Within r2SCAN+SOC, electron carriers in half-Heusler GeNiZr (remark: The undoped crystal's own electrons and holes change the coefficient by 10 μV/K or more up to 10¹⁸ per cm³ at 600 K and up to 10¹⁹ at 900 K, and the second set's often at heavier doping and lower temperature too. Those values hang on the gap, and on giving electrons and holes the same relaxation time. HSE06 gives these bands a gap of 0.82 eV) is found to have a Seebeck coefficient at 900 K (doping 1e+18 per cm³) of -206 μV/K, a Seebeck coefficient at 900 K (doping 1e+19 per cm³) of -463 μV/K, a Seebeck coefficient at 900 K (doping 1e+20 per cm³) of -327 μV/K and a Seebeck coefficient at 900 K (doping 1e+21 per cm³) of -145 μV/K.